Task: estimate the MACE-MPA-0 (machine-learned potential) result for Ce2PdGe [P21/m].
Answer: volume of the conventional unit cell (Z = 2) 195.3 Å³

Task: estimate the r2SCAN result for CaRhNiSi2 [I-4m2, tetragonal].
Answer: volume of the conventional unit cell (Z = 2) 158.4 Å³

Q: What does MACE-MPA-0 (machine-learned potential) give for Y3O4Br [P4/mmm, tetragonal]?
A: The volume of the conventional unit cell (8 atoms) is 141.0 Å³ and the volume per atom is 17.62 Å³.

Q: What does r2SCAN+U+rVV10 give for CsMoBr3 [I4/mcm, tetragonal]?
A: The volume of the conventional unit cell is 678.0 Å³ and the number of atoms in the cell is 20.

Q: What does PET-MAD-S 1.6 (machine-learned potential) give for BaAgCl6 [R-3m, rhombohedral]?
A: The volume of the conventional unit cell (hexagonal axes, Z = 3) is 630.5 Å³ and the volume per atom is 26.27 Å³.

Q: What does PBE+D3(BJ) give for Cu2FCl [P4/mmm, tetragonal]?
A: The volume of the conventional unit cell is 56.19 Å³ and the number of atoms in the cell is 4.

Task: estimate the PBEsol result for CrPt6P [P4/mmm, tetragonal].
Answer: volume of the conventional unit cell 116.9 Å³ and number of atoms in the cell 8

Q: What does MACE-MPA-0 (machine-learned potential) give for ZnHgTe2 [P-4m2]?
A: The volume of the conventional unit cell is 133.3 Å³, the number of formula units Z is 1 and the volume per atom is 33.31 Å³.

Q: What does r2SCAN give for NbTcAl [P4/nmm]?
A: The volume of the conventional unit cell is 92.70 Å³ and the number of atoms in the cell is 6.

Q: What does r2SCAN give for Bi2ZnO4 [C2/m]?
A: The volume of the conventional unit cell is 210.8 Å³ and the number of atoms in the cell is 14.

Task: estimate the r2SCAN result for Pd8CuAg5Hg2 [I4/mmm, tetragonal].
Answer: volume of the conventional unit cell 514.2 Å³ and number of atoms in the cell 32

Q: What does PBEsol give for LiPt [P213, cubic]?
A: The volume of the conventional unit cell is 103.7 Å³ and the number of formula units Z is 4.

Q: What does rSCAN give for chalcopyrite copper gallium selenide?
A: The volume of the conventional unit cell (Z = 4) is 350.4 Å³.

Q: What does PET-OMat-S (machine-learned potential) give for Zr2NbN3 [P-3m1, trigonal]?
A: The volume of the conventional unit cell (6 atoms) is 70.47 Å³.

Task: estimate the PBEsol result for ScCoBC [P4mm, tetragonal].
Answer: volume of the conventional unit cell 83.66 Å³, number of atoms in the cell 8 and volume per atom 10.46 Å³

Q: What does r2SCAN give for Ti4FeNi [F-43m, cubic]?
A: The volume of the conventional unit cell is 1443 Å³ and the number of formula units Z is 16.

Task: estimate the PBEsol result for Sr2Zn2GeSn [P-6m2, hexagonal].
Answer: volume of the conventional unit cell 153.2 Å³, number of formula units Z 1 and volume per atom 25.54 Å³

Q: What does r2SCAN give for WCoB [P21/m, monoclinic]?
A: The volume of the conventional unit cell (Z = 6) is 182.2 Å³ and the volume per atom is 10.12 Å³.

Q: What does PBE give for Tb4CoGa12 [Im-3m, cubic]?
A: The volume of the conventional unit cell (Z = 2) is 635.5 Å³.

Q: What does PET-MAD-S 1.6 (machine-learned potential) give for Ba6Mg2In [Fmmm, orthorhombic]?
A: The volume of the conventional unit cell (36 atoms) is 1749 Å³ and the volume per atom is 48.58 Å³.

Task: estimate the r2SCAN result for Nb4Sn3 [I4/mmm, tetragonal].
Answer: volume of the conventional unit cell (Z = 2) 274.7 Å³ and volume per atom 19.62 Å³

Q: What does r2SCAN give for BaGeTeO6 [P312, trigonal]?
A: The volume of the conventional unit cell is 132.2 Å³ and the number of formula units Z is 1.

Q: What does MACE-MPA-0+D3(BJ) (machine-learned potential) give for CN [Pnnm, orthorhombic]?
A: The volume of the conventional unit cell (Z = 4) is 49.45 Å³.

Task: estimate the r2SCAN+U+rVV10 result for Rb3NaMn2Cl8 [P-3m1, trigonal].
Answer: volume of the conventional unit cell 414.7 Å³ and number of formula units Z 1

Q: What does r2SCAN+U give for manganese trifluoride [P21/c, monoclinic]?
A: The volume of the conventional unit cell (16 atoms) is 209.6 Å³.

Task: estimate the OFR2 result for HfSb2 [Pnma].
Answer: volume of the conventional unit cell (12 atoms) 279.9 Å³

Q: What does HSE06 give for ordered Sn0.5Ge0.25Si0.25 [I-42d, tetragonal]?
A: The volume of the conventional unit cell (16 atoms) is 446.1 Å³ and the volume per atom is 27.88 Å³.

Task: estimate the SCAN result for BST50 [I4mm, tetragonal].
Answer: volume of the conventional unit cell 249.5 Å³ and number of atoms in the cell 20

Q: What does PBEsol give for AgAlGe [Ama2]?
A: The volume of the conventional unit cell (12 atoms) is 207.8 Å³ and the volume per atom is 17.32 Å³.

Task: estimate the r2SCAN result for Ba9Ni [R3m, rhombohedral].
Answer: volume of the conventional unit cell (hexagonal axes) 3568 Å³ and number of formula units Z 6

Q: What does HSE06+D3 give for Na2PtSe2 [Cmc21, orthorhombic]?
A: The volume of the conventional unit cell (20 atoms) is 415.4 Å³ and the volume per atom is 20.77 Å³.

Task: estimate the r2SCAN result for ordered RhIn0.75Ga0.25 [P4/mmm, tetragonal].
Answer: volume of the conventional unit cell (8 atoms) 125.8 Å³